{"formula": "IrNi2Sb", "sg": "P4/mmm", "xc": "r2SCAN", "perceptual lightness L*": 83, "a*": -3, "CIE b*": 4, "C*_ab": 5}
{"formula": "Ga8Cu3Pt2", "sg": "Cmmm", "xc": "r2SCAN", "perceptual lightness L*": 84, "a*": 0.00, "CIE b*": 1, "C*_ab": 1}
{"formula": "Sr2Au2Pb", "sg": "Cmmm", "xc": "r2SCAN", "perceptual lightness L*": 73, "a*": 3, "CIE b*": 1, "C*_ab": 3}
{"formula": "Y3Pd7Ge4", "sg": "C2/m", "xc": "r2SCAN", "perceptual lightness L*": 76, "a*": 0.00, "CIE b*": 2, "C*_ab": 2}
{"formula": "ordered Ba0.5Ca0.5Pt4B", "sg": "P6/mmm", "xc": "r2SCAN", "perceptual lightness L*": 79, "a*": 1, "CIE b*": 4, "C*_ab": 5}
{"formula": "Sn2InLa2", "sg": "P4/mbm", "xc": "r2SCAN", "perceptual lightness L*": 78, "a*": 1, "CIE b*": 0.00, "C*_ab": 1}
{"formula": "Pd2SrGeSi", "sg": "I4mm", "xc": "r2SCAN", "perceptual lightness L*": 78, "a*": 2, "CIE b*": 22, "C*_ab": 22}
{"formula": "Y5BSe4", "sg": "I4/m", "xc": "r2SCAN", "perceptual lightness L*": 55, "a*": 8, "CIE b*": -2, "C*_ab": 8}
{"formula": "PtPd4", "sg": "R-3m", "xc": "r2SCAN", "perceptual lightness L*": 88, "a*": 2, "CIE b*": 2, "C*_ab": 3}
{"formula": "Bi3SnPt2", "sg": "Pm", "xc": "r2SCAN+rVV10", "perceptual lightness L*": 82, "a*": 0.00, "CIE b*": -2, "C*_ab": 2}
{"formula": "Rh3NiMg4", "sg": "R-3m", "xc": "r2SCAN", "perceptual lightness L*": 82, "a*": -1, "CIE b*": 3, "C*_ab": 3}
{"formula": "Au2BiP2", "sg": "Cmcm", "xc": "r2SCAN", "perceptual lightness L*": 78, "a*": -2, "CIE b*": 6, "C*_ab": 6}